First-principles data

Q: What does HSE give for ZnMoN2 (space group #194)?
A: The M_tot is 0.00 μB per formula unit.

Q: What does r²SCAN give for NdSCl (space group #129) (remark: another spin order may be lower)?
A: The total spin moment is 3.01 μB per formula unit.

Q: What does r²SCAN give for W2B (space group #87)?
A: The total magnetic moment is 0.00 μB/formula unit.

Task: estimate the r2SCAN+rVV10 result for MnIrAs (space group #189).
Answer: total magnetic moment 0.00 μB/formula unit

Q: What does r2SCAN+rVV10 give for RbNbSe2 (space group P63/mmc)?
A: The net moment is 0.00 μB/formula unit.

Q: What does r2SCAN+D4 give for Y2C electride (space group R-3m)?
A: The magnetic moment is 0.29 μB/formula unit.

Q: What does r²SCAN give for CePd2Zn3 (space group #191) (remark: the magnetic order is undecided)?
A: The net magnetic moment is 1.45 μB/formula unit.

Task: estimate the r²SCAN result for SrMnAuP (space group #129).
Answer: total magnetic moment per formula unit 0.00 μB